At the r²SCAN level, BeGeAsP [I2_12_12_1] (at 300 K) shows a median free path (heat carriers) of 370 nm, a median speed (heat carriers) of 3.2 km/s and a median lifetime (heat carriers) of 100 ps.

According to r2SCAN+U, GaAl2VO6 [R3] (at 300 K) has a median free path (heat carriers) of 49 nm, a median speed (heat carriers) of 4.8 km/s and a median lifetime (heat carriers) of 9.2 ps.

According to r2SCAN+U+rVV10, VMoO5 [P4/n] (at 600 K) has a median free path (heat carriers) of 11 nm, a median speed (heat carriers) of 2.8 km/s and a median lifetime (heat carriers) of 4.0 ps.

At the r²SCAN level, RbEuO2 [R-3m] (at 300 K) shows a median free path (heat carriers) of 18 nm, a median speed (heat carriers) of 2.3 km/s and a median lifetime (heat carriers) of 8.2 ps.

According to r²SCAN, NdNbO4 (neodymium niobate) [C2/c] (at 600 K) has a median free path (heat carriers) of 4.0 nm, a median speed (heat carriers) of 2.9 km/s and a median lifetime (heat carriers) of 1.4 ps.

At the r2SCAN+rVV10 level, SmSI-type hafnium nitride chloride (at 600 K) shows a median free path (heat carriers) of 15 nm, a median speed (heat carriers) of 2.6 km/s and a median lifetime (heat carriers) of 5.6 ps.

According to r2SCAN+U, MnSnTeO6 [P321] (at 600 K) has a median free path (heat carriers) of 32 nm, a median speed (heat carriers) of 3.0 km/s and a median lifetime (heat carriers) of 9.2 ps.

According to r2SCAN+U, CaNi2O4 [P2/c] (at 300 K) has a median free path (heat carriers) of 41 nm, a median speed (heat carriers) of 4.1 km/s and a median lifetime (heat carriers) of 8.5 ps.

According to r2SCAN+rVV10, PbSb2Te4 [R-3m] (at 300 K) has a median free path (heat carriers) of 8.8 nm, a median speed (heat carriers) of 1.2 km/s and a median lifetime (heat carriers) of 7.8 ps.

At the r2SCAN+rVV10 level, PdO2 (palladium dioxide) [R-3m] (at 600 K) shows a median free path (heat carriers) of 95 nm, a median speed (heat carriers) of 4.7 km/s and a median lifetime (heat carriers) of 15 ps.

According to r²SCAN, Ba2YBiO6 [C2/m] (at 300 K) has a median free path (heat carriers) of 2.6 nm, a median speed (heat carriers) of 2.0 km/s and a median lifetime (heat carriers) of 1.6 ps.

According to r2SCAN+rVV10, Ca6Se5 [C2/m] (at 600 K) has a median free path (heat carriers) of 23 nm, a median speed (heat carriers) of 2.5 km/s and a median lifetime (heat carriers) of 8.3 ps.